When Cs2RbFeF6 (space group Fm-3m, no. 225) is calculated with HSE06 with independent particles, the Abbe number from the HSE06 band structure is 67.7, the ε∞ (HSE06-IPA) is 2.27 and the HSE06 absorption coefficient at 193 nm is 3.84 per μm.